Calculations on BaCuTeF (space group P4/nmm) with BEEF-vdW yield a unit cell volume of 193.2 Å³ and a number of atoms in the cell of 8.